Calculated properties

crystal & symmetry & functional & result \\
\hline
Hf2AgIn3 & #123 & DFT (r2SCAN) & ρ × λ (worst axis) 19.0 ×10⁻¹⁶ Ω m² \\
Y2CuAuAl6 & #99 & DFT (r2SCAN) & ρ × λ (worst axis) 30.4 ×10⁻¹⁶ Ω m² \\
Sr5ZnGa2 & I4/mcm & DFT (r2SCAN) & ρ × λ (worst axis) 61.9 ×10⁻¹⁶ Ω m²; degree of spin polarization of the current -14 % \\
AgGa3Al & #186 & DFT (r2SCAN) & ρ × λ (worst axis) 8.46 ×10⁻¹⁶ Ω m² \\
BaPt & #63 & DFT (r2SCAN) & ρ × λ (worst axis) 304 ×10⁻¹⁶ Ω m² \\
LiSrHg2F8 & #2 & DFT (r2SCAN) & ρ × λ (worst axis) 227 ×10⁻¹⁶ Ω m²; degree of spin polarization of the current -100 % \\
RhCu5Zn2 & Pbam & DFT (r2SCAN) & ρ × λ (worst axis) 19.4 ×10⁻¹⁶ Ω m² \\
Sr2Ni3AgAs4 & P-4m2 & DFT (r2SCAN) & ρ × λ (worst axis) 34.9 ×10⁻¹⁶ Ω m² \\
Ti2Mn2IrPtAl2 & #115 & DFT (r2SCAN) & ρ × λ (worst axis) 35.6 ×10⁻¹⁶ Ω m² \\
SrBiO3 & R-3c & DFT (r2SCAN) & ρ × λ (worst axis) 29.1 ×10⁻¹⁶ Ω m² \\
Ca2RhO4 & #65 & DFT (r2SCAN) & ρ × λ (worst axis) 958 ×10⁻¹⁶ Ω m² \\
Cu2AsTe4 & #111 & r2SCAN+rVV10 & ρ × λ (worst axis) 28.7 ×10⁻¹⁶ Ω m² \\
LaCuAsP & #139 & DFT (r2SCAN) & ρ × λ (worst axis) 406 ×10⁻¹⁶ Ω m² \\
hcp rhenium & - & DFT (r2SCAN) & ρ × λ (worst axis) 6.98 ×10⁻¹⁶ Ω m² \\
Ti2Pt2InAl & P-6m2 & DFT (r2SCAN) & ρ × λ (worst axis) 23.0 ×10⁻¹⁶ Ω m² \\
Y3Si2 & #71 & DFT (r2SCAN) & ρ × λ (worst axis) 42.6 ×10⁻¹⁶ Ω m²; degree of spin polarization of the current 21 % \\